CaPtInGa in C2/m
functional: r2SCAN
shear modulus: 33.9 GPa
Young's modulus: 88.1 GPa
negative ratio of transverse to axial strain: 0.30
crystallographic density Dx: 8.34 g cm⁻³
bulk modulus: 68.7 GPa
universal elastic anisotropy index: 1.0

Ti4VRu3 in Pmmm
functional: r2SCAN
shear modulus: 101 GPa
Young's modulus: 258 GPa
negative ratio of transverse to axial strain: 0.28
crystallographic density Dx: 7.70 g cm⁻³
bulk modulus: 196 GPa
universal elastic anisotropy index: 0.20

Eu4Sb2O in I4/mmm
functional: r2SCAN+rVV10
shear modulus: 32.3 GPa
Young's modulus: 80.1 GPa
negative ratio of transverse to axial strain: 0.24
crystallographic density Dx: 7.35 g cm⁻³
bulk modulus: 51.2 GPa
universal elastic anisotropy index: 0.28

ZnBa₂Te₂F₂ in P4̄m2
functional: r2SCAN+rVV10
shear modulus: 24.8 GPa
Young's modulus: 63.2 GPa
negative ratio of transverse to axial strain: 0.27
crystallographic density Dx: 5.72 g cm⁻³
bulk modulus: 45.3 GPa
universal elastic anisotropy index: 1.2

Ni₂CoTi in Amm2
functional: r2SCAN
shear modulus: 99 GPa
Young's modulus: 254 GPa

Ti₄ScN₅ in I4/mmm
functional: r2SCAN
shear modulus: 194 GPa
Young's modulus: 471 GPa

NiCuAsS₂ in Cmc2₁
functional: r2SCAN
shear modulus: 42.8 GPa
Young's modulus: 113 GPa
negative ratio of transverse to axial strain: 0.32
crystallographic density Dx: 5.43 g cm⁻³
bulk modulus: 107 GPa
universal elastic anisotropy index: 0.81

InRh₂Ba in R3̄m
functional: r2SCAN
shear modulus: 26.4 GPa
Young's modulus: 70.2 GPa
negative ratio of transverse to axial strain: 0.33
crystallographic density Dx: 7.34 g cm⁻³
bulk modulus: 60.8 GPa
universal elastic anisotropy index: 3.2